Computed values

Calculations on Ba5SrAu5 (C2/m) with DFT (r2SCAN) yield a free-carrier plasma frequency of 2.66 eV, a root mean square (RMS) electron velocity on the Fermi surface of 4.10 ×10⁵ m/s, a figure of merit ρ_0λ of 29.8 ×10⁻¹⁶ Ω m², an ω_p,min of 1.92 eV, a plasma frequency along the direction where it is highest of 3.28 eV and a ρ_0λ along the best axis of 19.6 ×10⁻¹⁶ Ω m². Calculations on Se5Y6Zn (C2/m, #12) with DFT (PBEsol) yield a mean atomic volume of 23 Å^3/atom.